First-principles data

A lithium antisite on the magnesium site in Li2MgS2 (P-3m1, No. 164) was studied in r2SCAN+rVV10, against HSE06's band edges, where its donor ionization energy equals 4.64 eV, its acceptor energy level EA measured from the top of the valence band equals 0.47 eV and its energy separation between the deepest defect level and the nearest band edge equals 0.47 eV. Interstitial H in KBa3(N3)Te3 (P2/m) was studied in r2SCAN, against HSE06's band edges, where its donor ionization energy equals 1.21 eV, its acceptor energy level EA measured from the top of the valence band equals 1.24 eV and its energy separation between the deepest defect level and the nearest band edge equals 1.21 eV. Within r2SCAN+rVV10, against HSE06's band edges, interstitial H in CuTe2I (P21/c) is found to have a donor ionization energy of 0.67 eV, an acceptor level of interstitial hydrogen above the valence-band maximum of 0.79 eV and an energy separation between the deepest defect level and the nearest band edge of 0.67 eV. The hydrogen interstitial in Ca4Bi2Se (Cc, No. 9) was studied in r2SCAN+rVV10, against HSE06's band edges, where its donor ionization energy equals 1.18 eV. Within r2SCAN+rVV10, against HSE06's band edges, interstitial H in Y2MgTe4 (Fd-3m) is found to have a donor ionization energy of 0.54 eV, an acceptor level of interstitial hydrogen above the valence-band maximum of 0.76 eV and an energy separation between the deepest defect level and the nearest band edge of 0.54 eV. The hydrogen interstitial in LiYTe2 (I4_1/amd, No. 141) was studied in r2SCAN+rVV10, against HSE06's band edges, where its donor ionization energy equals 0.69 eV, its acceptor level of interstitial hydrogen above the valence-band maximum equals 0.86 eV and its energy separation between the deepest defect level and the nearest band edge equals 0.69 eV. Within r2SCAN+rVV10, against HSE06's band edges, a vacant rubidium site in RbLiS (P4/nmm, No. 129) is found to have a donor ionization energy of 3.95 eV, an acceptor energy level EA measured from the top of the valence band of 0.74 eV and an energy separation between the deepest defect level and the nearest band edge of 0.74 eV. Interstitial H in Zr6CCl12 (R-3) was studied in r2SCAN+rVV10, against HSE06's band edges, where its donor ionization energy equals 0.94 eV, its acceptor level of interstitial hydrogen above the valence-band maximum equals 0.52 eV and its energy separation between the deepest defect level and the nearest band edge equals 0.48 eV.